formula	space group	case	theory	lattice thermal conductivity within one 100 nm grain (a) [W/(m K)]	lattice thermal conductivity within one 100 nm grain (b) [W/(m K)]	lattice thermal conductivity within one 100 nm grain (c) [W/(m K)]
orthorhombic Cu$_{3}$NbTe$_{2}$S$_{2}$	No. 35	600 K	r2SCAN	1.7	1.7	1.5
CrVO4-type TiPO$_{4}$	-	300 K	r2SCAN+U	14	8.7	11
monoclinic Sr$_{2}$GeAsN	No. 11	300 K	r2SCAN	1.7	2.6	1.6
rhombohedral InCr(BO$_{3}$)$_{2}$	No. 148	300 K	r2SCAN+U	12	12	8.2
zircon-type ScPO$_{4}$	-	300 K	r2SCAN	9.9	9.9	16
orthorhombic Ba$_{2}$MgSbAs	No. 36	600 K	r2SCAN+rVV10	0.73	0.41	0.61
CaSnO2S	P4mm	at 600 K	r2SCAN	5.8	5.8	2.6
hexagonal Al$_{2}$(HPO$_{3}$)$_{3}$	No. 176	600 K	r2SCAN	1.3	1.3	4.6
cinnabar-type HgSe	No. 154	300 K	r2SCAN+rVV10	0.51	0.51	0.68
monoclinic Ba$_{3}$Si$_{2}$As$_{4}$	No. 15	600 K	r2SCAN+rVV10	0.68	0.57	0.59
hexagonal PtS$_{2}$	No. 186	300 K	r2SCAN+rVV10	42	42	1.2
hexagonal FeInO$_{3}$	No. 194	600 K	r2SCAN+U	7.0	7.0	5.2
tetragonal LaAcO$_{2}$Te	No. 107	300 K	r2SCAN	6.1	6.1	1.8
FeOCl	Pmmn	at 300 K	r2SCAN+U+rVV10	9.0	7.7	0.66
orthorhombic BiAlO$_{3}$	No. 26	300 K	r2SCAN	4.4	2.6	2.4
orthorhombic Ca$_{2}$HfS$_{4}$	No. 65	300 K	r2SCAN	3.0	2.6	6.2
K3Ag3As2	R-3m	at 300 K	r2SCAN+rVV10	0.89	0.89	0.64
orthorhombic In$_{2}$Se$_{3}$	No. 44	600 K	r2SCAN+rVV10	1.5	0.67	0.62
monoclinic Sr$_{3}$Ge$_{2}$P$_{4}$	No. 14	300 K	r2SCAN+rVV10	2.6	2.3	3.0
Tl₃Ca₂USe₆	C2/m, no. 12	at 300 K	r2SCAN+rVV10	0.72	0.70	0.57
monoclinic NaAlMo$_{2}$O$_{8}$	No. 15	300 K	r2SCAN	2.3	1.5	0.98
monoclinic Na$_{4}$MgGe$_{2}$Se$_{6}$	No. 5	300 K	r2SCAN	0.99	0.83	0.70
K₃Ba₂US₆	C2/m, no. 12	at 600 K	r2SCAN+rVV10	0.84	0.76	0.54
Ca₂MnWO₆	R3, no. 146	at 600 K	r2SCAN+U	2.1	2.1	1.6
stibiocolumbite (NbSbO$_{4}$)	-	300 K	r2SCAN	2.1	1.4	1.9
tetragonal NiRhTeO$_{6}$	No. 102	600 K	r2SCAN+U	7.9	7.9	9.9
orthorhombic YbF$_{3}$	No. 62	300 K	r2SCAN	3.9	3.8	2.5
orthorhombic Ca$_{3}$Fe$_{2}$N$_{4}$	No. 44	600 K	r2SCAN	1.3	2.2	1.1
CuAlTeSe	I212121	at 300 K	r2SCAN	2.3	2.4	2.1
trigonal BaSnTeO$_{6}$	No. 163	300 K	r2SCAN	5.7	5.7	2.4
orthorhombic LaBiAl$_{2}$O$_{6}$	No. 44	600 K	r2SCAN	2.6	2.5	2.3
rhombohedral Cs$_{2}$Rb$_{2}$ZnBi$_{2}$	No. 166	300 K	r2SCAN+rVV10	0.39	0.39	0.38